When NaLi2Mg2SbO6 (space group C2/m) is calculated with r²SCAN, the conventional cell volume is 241.7 Å³, the number of formula units Z is 2 and the volume per atom is 10.07 Å³.
We ran r²SCAN on CaPtAl2 (space group R3m) and found that its unit cell volume (hexagonal axes) is 257.3 Å³ and its number of formula units Z is 3.
When LaYV2O8 (space group I-4m2) is calculated with SOGGA11-X, the cell volume V (24 atoms) is 343.5 Å³.
We ran HSE06 on CdTa3B8 (space group P6/mmm) and found that its unit cell volume (Z = 1) is 120.1 Å³ and its volume per atom is 10.01 Å³.
When fluorite CeO2 is calculated with r²SCAN, the volume of the unit cell (Z = 4) is 160.6 Å³.
When Ca2PtPd (space group P4/mmm) is calculated with HSE12s, the conventional cell volume is 85.93 Å³ and the number of atoms in the cell is 4.
We ran PET-OMAD-S+D3(BJ) (machine-learned potential) on Zn2PCl (space group P3m1) and found that its unit-cell volume is 83.26 Å³ and its number of atoms in the cell is 4.
We ran PBEsol on PdMgSn (space group F-43m) and found that its conventional cell volume (12 atoms) is 247.0 Å³ and its volume per atom is 20.59 Å³.
When InBiO4 (space group Cmcm) is calculated with PBEsol, the cell volume V (24 atoms) is 366.4 Å³.
We ran r²SCAN on BaNi2PtO6 (space group P312) and found that its volume of the unit cell is 143.5 Å³ and its number of atoms in the cell is 10.
We ran r²SCAN on LiYMgPt (space group F-43m) and found that its cell volume (Z = 4) is 307.0 Å³ and its volume per atom is 19.19 Å³.
When CsZnAs (space group Cmcm) is calculated with MACE-MPA-0 (machine-learned potential), the cell volume (Z = 4) is 384.8 Å³.
When BiMgO2F (space group P4mm) is calculated with r²SCAN, the volume of the conventional unit cell is 71.10 Å³ and the number of atoms in the cell is 5.
When LaCoNiGa5 (space group C2) is calculated with PBEsol, the cell volume V is 263.5 Å³, the number of atoms in the cell is 16 and the volume per atom is 16.47 Å³.
When BaSrCuSi2O7 (space group P2_1) is calculated with r2SCAN+D4, the unit cell volume is 345.8 Å³ and the number of formula units Z is 2.
We ran r²SCAN on BeGeN2 (space group Pna2_1) and found that its cell volume V is 295.4 Å³ and its number of formula units Z is 8.
When SrCa2Ga3Ge3H3 (space group R3) is calculated with SevenNet-0+D3(BJ) (machine-learned potential), the volume of the conventional unit cell (hexagonal axes, 36 atoms) is 630.9 Å³.
When Zn3WN4 (space group P-43m) is calculated with r²SCAN, the volume of the conventional unit cell (8 atoms) is 96.88 Å³.
When Ta2AlCo5 (space group C222) is calculated with r²SCAN, the cell volume V is 201.9 Å³ and the number of atoms in the cell is 16.
We ran r²SCAN on Ag3ZnCr8Se16 (space group R3m) and found that its cell volume (hexagonal axes, Z = 3) is 1807 Å³.
When SrO (space group Pm-3m) is calculated with r²SCAN, the unit-cell volume is 29.84 Å³ and the number of atoms in the cell is 2.
When CdZnTe2 (space group Pna2_1) is calculated with PBEsol, the cell volume is 490.5 Å³ and the number of formula units Z is 4.
When CuZn2GaTe4 (space group I-42m) is calculated with r²SCAN, the unit cell volume (Z = 2) is 446.9 Å³ and the volume per atom is 27.93 Å³.
We ran r²SCAN on Cs2FeCr(CN)6 (space group Fm-3m) and found that its unit cell volume is 1041 Å³ and its number of atoms in the cell is 64.